Within r²SCAN+rVV10 with HSE06 band edges, the cubic Si(111)/marcasite-type OsSb2(010) interface is found to have a valence-band offset (film minus the substrate) of 0.16 eV and a conduction-band offset (film minus the substrate) of 0.39 eV.

Within r²SCAN+rVV10 with HSE06 band edges, the orthorhombic Ba5Sb4(001)/cubic SrSe(100) interface is found to have a valence-band offset (film minus the substrate) of 2.15 eV and a conduction-band offset (film minus the substrate) of -0.0802 eV.

Within r²SCAN+rVV10 with HSE06 band edges, the trigonal SrSb2O6(10-12)/tetragonal Ga2AsP(001) [zincblende (100)] interface is found to have a valence-band offset (film minus the substrate) of -3.87 eV and a conduction-band offset (film minus the substrate) of -0.78 eV.

P21/c Bi2O3(11-1) on C2/m Lu2Si2O7(110) was studied in r²SCAN+rVV10 with HSE06 band edges, where its valence-band offset (film minus the substrate) equals 1.24 eV and its conduction-band offset (film minus the substrate) equals -2.42 eV.

Within r²SCAN+rVV10 with HSE06 band edges, the tetragonal AgAlSe2(101)/chalcopyrite MgGeP2(101) interface, coincidence cell 2 (remark: this method missed its lab check) is found to have a valence-band offset (film minus the substrate) of -0.41 eV and a conduction-band offset (film minus the substrate) of -0.18 eV.

Within r²SCAN+rVV10 with HSE06 band edges, the hexagonal MoTe2(0001)/hexagonal InN(0001)A interface is found to have a valence-band offset (film minus the substrate) of 0.94 eV and a conduction-band offset (film minus the substrate) of 1.47 eV.

Within r²SCAN+rVV10 with HSE06 band edges, P4/mbm RbAlF4(001) on Cmcm NaAlF4(010) is found to have a valence-band offset (film minus the substrate) of 1.46 eV and a conduction-band offset (film minus the substrate) of 1.82 eV.

the rhombohedral GeSb2Te4(0001)/stannite Ag2ZnSnS4(110) interface was studied in r²SCAN+rVV10 with HSE06 band edges, where its valence-band offset (film minus the substrate) equals 1.02 eV.

Within r²SCAN+rVV10 with HSE06 band edges, the trigonal BaMg2Sb2(0001)/cubic HfO2(111) interface is found to have a valence-band offset (film minus the substrate) of 4.30 eV and a conduction-band offset (film minus the substrate) of 0.0359 eV.

Within r²SCAN+rVV10 with HSE06 band edges, the β-PbF2(110)/zinc-blende AlSb(110) interface is found to have a valence-band offset (film minus the substrate) of -3.27 eV and a conduction-band offset (film minus the substrate) of 0.606 eV.

the γ-Bi2MoO6(100)/tetragonal BaTiO3(110) interface was studied in r²SCAN+rVV10 with HSE06 band edges, where its valence-band offset (film minus the substrate) equals -0.184 eV and its conduction-band offset (film minus the substrate) equals -0.423 eV.

Within r²SCAN+rVV10 with HSE06 band edges, F-43m CuBr(110) on Pnma YScO3(001) is found to have a valence-band offset (film minus the substrate) of 1.58 eV and a conduction-band offset (film minus the substrate) of -2.53 eV.

the rhombohedral Th3N4(0001)/hexagonal ZnO(0001)A interface was studied in r²SCAN+rVV10 with HSE06 band edges, where its valence-band offset (film minus the substrate) equals 1.56 eV and its conduction-band offset (film minus the substrate) equals 1.27 eV.

Within r²SCAN+rVV10 with HSE06 band edges, the cubic Si(110)/zircon-type HfSiO4(110) interface, coincidence cell 2 is found to have a valence-band offset (film minus the substrate) of 5.21 eV and a conduction-band offset (film minus the substrate) of -0.960 eV.

P-4m2 AlGaAs2(100) [zincblende (110)] on F-43m CdS(110) was studied in r²SCAN+rVV10 with dielectric-dependent hybrid r²SCAN band edges (remark: not checked against measurements), where its valence-band offset (film minus the substrate) equals 1.45 eV and its conduction-band offset (film minus the substrate) equals 0.71 eV.

the tetragonal ZnSnP2(100)/cubic BaSnO3(100) interface, coincidence cell 2 was studied in r²SCAN+rVV10 with HSE06 band edges, where its valence-band offset (film minus the substrate) equals 1.91 eV and its conduction-band offset (film minus the substrate) equals 1.05 eV.

the cubic Ar(100)/tetragonal Cu2WS4(001) interface was studied in r²SCAN+rVV10 with HSE06 band edges, where its valence-band offset (film minus the substrate) equals -4.66 eV and its conduction-band offset (film minus the substrate) equals 3.45 eV.

Within r²SCAN+rVV10 with HSE06 band edges, the tetragonal Cu2CdSnS4(001)/cubic Cu3VS4(100) interface is found to have a valence-band offset (film minus the substrate) of 0.39 eV and a conduction-band offset (film minus the substrate) of -0.55 eV.

Fm-3m MgO(100) on I-42d AgGaS2(101) was studied in r²SCAN+rVV10 with HSE06 band edges, where its valence-band offset (film minus the substrate) equals -2.02 eV and its conduction-band offset (film minus the substrate) equals 2.40 eV.

Within r²SCAN+rVV10 with dielectric-dependent hybrid r²SCAN band edges, the cubic CdS(100)/cubic CdSe(100) interface, coincidence cell 4 is found to have a valence-band offset (film minus the substrate) of -0.57 eV.

Within r²SCAN+rVV10 with dielectric-dependent hybrid r²SCAN band edges, F-43m CuI(110) on I-42d CuInTe2(110) (remark: not checked against measurements) is found to have a valence-band offset (film minus the substrate) of -0.66 eV and a conduction-band offset (film minus the substrate) of 1.50 eV.

Within r²SCAN+rVV10 with HSE06 band edges, Pmn21 Cu2HgSiSe4(010) on Cmcm BaZnOS(001) is found to have a valence-band offset (film minus the substrate) of -0.05 eV and a conduction-band offset (film minus the substrate) of -2.39 eV.

Within r²SCAN+rVV10 with HSE06 band edges, the cubic Ge(110)/orthorhombic CaZrO3(001) interface, coincidence cell 2 is found to have a valence-band offset (film minus the substrate) of 4.05 eV and a conduction-band offset (film minus the substrate) of -0.916 eV.

Within HSE06, the zinc-blende ZnTe(110)/cubic CdSe(110) interface, coincidence cell 2 (remark: this method missed its lab check) is found to have a valence-band offset (film minus the substrate) of 0.82 eV and a conduction-band offset (film minus the substrate) of 1.47 eV. When the interface of ZnTe with CdSe is measured, the valence band offset is 0.7 eV (ZnTe's edge is the higher, derived from conduction offset and gaps). When the interface of ZnTe with CdSe (zincblende) is measured, the conduction band offset is 1.22 eV (in size, film, type II alignment, x-ray photoelectron spectroscopy).